Simulation summary

[DFT-r2SCAN] Ta2VPt (space group P42/mmc): unit cell volume = 130.9 Å³, number of atoms in the cell = 8
[PET-OMat-S (machine-learned potential)] AlCoTi (space group P3m1, no. 156): cell volume V (Z = 1) = 42.56 Å³
[DFT-PBEsol] Zn3MgSSe3 (space group P3m1, no. 156): conventional cell volume = 179.4 Å³, number of formula units Z = 1
[RPBE] ordered SnHf0.5Ti0.5O3 (space group P4/mmm, no. 123): unit cell volume = 135.6 Å³, number of atoms in the cell = 10
[SevenNet-0 (machine-learned potential)] CdHg3Zn4Te8 (space group P3m1): unit-cell volume = 527.1 Å³, number of formula units Z = 1, volume per atom = 32.94 Å³
[PET-OMat-S (machine-learned potential)] Ti4NiCoRh2 (space group P4/mmm, no. 123): unit cell volume = 114.4 Å³, number of formula units Z = 1
[DFT-r2SCAN] Mn4N3 (space group I4/mmm, no. 139): conventional cell volume (Z = 2) = 141.5 Å³, volume per atom = 10.11 Å³
[DFT-r2SCAN] CrGe4 (space group Cmmm, no. 65): conventional cell volume (10 atoms) = 173.2 Å³, volume per atom = 17.32 Å³
[DFT-PBEsol] Pb3SnO6 (space group R3, no. 146): conventional cell volume (hexagonal axes) = 538.9 Å³, number of atoms in the cell = 30, volume per atom = 17.96 Å³
[r²SCAN+rVV10] PdV3Sb3 (space group P21, no. 4): volume of the conventional unit cell (14 atoms) = 269.4 Å³
[DFT-PBE] NbSi6C7 (space group R3m, no. 160): unit cell volume (hexagonal axes) = 463.8 Å³, number of formula units Z = 3, volume per atom = 11.04 Å³
[HISS+SOC] LaSnO (space group P4/nmm): volume of the conventional unit cell (Z = 2) = 139.4 Å³